TcSO₆F (P2₁/c) / r2SCAN+rVV10 / nearest neighbours (S–O) 1.45 Å / nearest neighbours (S–F) 1.54 Å / nearest neighbours (Tc–O) 1.67 Å
CsRb₂SbI₆ (R3) / r2SCAN+rVV10 / nearest neighbours (Sb–I) 3.01 Å / nearest neighbours (Rb–I) 3.60 Å / nearest neighbours (Cs–I) 3.66 Å
La₆SbTe₃S₂ (C2/m) / r2SCAN+rVV10 / nearest neighbours (La–S) 2.97 Å / nearest neighbours (La–Sb) 3.12 Å / nearest neighbours (La–Te) 3.19 Å
Co₂MnV₃(PO₄)₆ (P1) / r2SCAN+U / nearest neighbours (P–O) 1.49 Å / nearest neighbours (V–O) 1.82 Å / nearest neighbours (Mn–O) 1.88 Å / nearest neighbours (Co–O) 2.05 Å
Ba3InGa4 (C2/m) / DFT-r2SCAN / nearest neighbours (Ga–Ga) 2.61 Å / nearest neighbours (Ba–Ga) 3.34 Å / nearest neighbours (Ba–In) 3.59 Å
SrCa2WN4 (Pbca) / DFT-r2SCAN / nearest neighbours (W–N) 1.86 Å / nearest neighbours (Ca–N) 2.36 Å / nearest neighbours (Sr–N) 2.57 Å
SrPtZnGa (R3m) / DFT-r2SCAN / nearest neighbours (Pt–Ga) 2.53 Å / nearest neighbours (Pt–Zn) 2.65 Å / nearest neighbours (Sr–Pt) 3.12 Å
BaZn4Ga2 (Cmmm) / DFT-r2SCAN / nearest neighbours (Zn–Ga) 2.58 Å / nearest neighbours (Ba–Ga) 3.39 Å
VOF₃ (P1) / r2SCAN+rVV10 / nearest neighbours (V–O) 1.56 Å / nearest neighbours (V–F) 1.73 Å
LaYAgIn (F4̄3m) / DFT-r2SCAN / nearest neighbours (La–Ag) 3.30 Å / nearest neighbours (La–In) 3.30 Å / nearest neighbours (Y–Ag) 3.30 Å
Pb₅H₂Cl₁₂ (P1̄) / r2SCAN+rVV10 / nearest neighbours (H–Cl) 1.33 Å / nearest neighbours (Pb–Cl) 2.79 Å
K₅BiO₅ (C2/c) / DFT-r2SCAN / nearest neighbours (Bi–O) 2.08 Å / nearest neighbours (K–O) 2.59 Å
Ti₂RhCu (P4/mmm) / DFT-r2SCAN / nearest neighbours (Ti–Cu) 2.65 Å / nearest neighbours (Ti–Rh) 2.68 Å
Ba₂Ac₂Mn₄O₁₁ (Cmmm) / r2SCAN+U / nearest neighbours (Mn–O) 1.88 Å / nearest neighbours (Ac–O) 2.64 Å / nearest neighbours (Ba–O) 2.85 Å
KAlP₂S₇ (C2) / DFT-r2SCAN / nearest neighbours (P–S) 2.02 Å / nearest neighbours (Al–S) 2.41 Å / nearest neighbours (K–S) 3.38 Å
SrTa₂Ir₂ (I4/mmm) / DFT-r2SCAN / nearest neighbours (Ta–Ir) 2.58 Å / nearest neighbours (Sr–Ir) 3.44 Å